Computed values

Formula & Symmetry & Theory & Result \\
\hline
CaCu5V2O12 & P21/m & r2SCAN & conventional cell volume (Z = 2) 458.4 Å³; volume per atom 11.46 Å³ \\
Ta4AlW5 & P4/mmm & SevenNet-0 (machine-learned potential) & volume of the unit cell 168.0 Å³; number of formula units Z 1 \\
Ca2Zn2Al & Immm & LDA & volume of the conventional unit cell 213.7 Å³; number of atoms in the cell 10; volume per atom 21.37 Å³ \\
SrCaSn2O6 & Pmn21 & PBEsol & volume of the unit cell 257.5 Å³; number of formula units Z 2 \\
CaMnFe4O8 & F-43m & r2SCAN+U & unit cell volume (56 atoms) 654.1 Å³ \\
TiNbN2 & P4/mmm & CHGNet 0.3.0 (machine-learned potential) & unit cell volume (Z = 1) 41.28 Å³ \\
C40 TaSi2 & P6222 & PBEsol & cell volume (Z = 3) 128.9 Å³ \\
AgH4SbO4 & P2/m & PBE+D3(BJ) & unit-cell volume 108.4 Å³; number of formula units Z 1 \\
ScBN2 & P4/mmm & LDA & conventional cell volume (Z = 1) 35.66 Å³ \\
AlMo3O6 & R-3 & r2SCAN & volume of the conventional unit cell (hexagonal axes, Z = 6) 605.4 Å³ \\
Ag2BaSrSb2 & P-4m2 & SCAN+rVV10 & volume of the conventional unit cell 194.1 Å³; number of formula units Z 1 \\
LiCmMo2O8 & I-4 & r2SCAN & cell volume V (24 atoms) 306.7 Å³ \\
CuFeSe2 (copper iron selenide) & P-42m & PBE & volume of the conventional unit cell 171.6 Å³; number of formula units Z 2; volume per atom 21.45 Å³ \\
MnZn & Pm-3m & optB88-vdW & unit cell volume (Z = 1) 26.24 Å³ \\
Ra2PI & R-3m & r2SCAN+rVV10 & unit cell volume (hexagonal axes) 522.5 Å³; number of formula units Z 3 \\
Ta2Si3C5 & I-4m2 & PBEsol & unit cell volume (Z = 2) 237.1 Å³; volume per atom 11.86 Å³ \\
Cu2GeSiAs4 & I-42m & PET-MAD-S 1.6 (machine-learned potential) & cell volume 331.9 Å³; number of formula units Z 2; volume per atom 20.74 Å³ \\
Zn6S2Se3Te & Pm & PBEsol & volume of the unit cell (Z = 1) 266.0 Å³ \\
TlCu3Se2 & C2/m & r2SCAN & unit cell volume (24 atoms) 472.3 Å³ \\
YScTa2O8 & P2 & MACE-MPA-0 (machine-learned potential) & volume of the conventional unit cell (12 atoms) 151.2 Å³ \\
rock-salt YSe & Fm-3m & r2SCAN+rVV10 & unit-cell volume (Z = 4) 189.0 Å³; volume per atom 23.62 Å³ \\
Bi2Fe4O9 & Pbam & HSE06 & unit cell volume 410.4 Å³; number of atoms in the cell 30 \\
Ti5Nb5Sb6 & Amm2 & r2SCAN & cell volume 611.5 Å³; number of formula units Z 2; volume per atom 19.11 Å³ \\
Nb2B & R-3m & LDA & volume of the unit cell (hexagonal axes, 18 atoms) 246.3 Å³; volume per atom 13.68 Å³ \\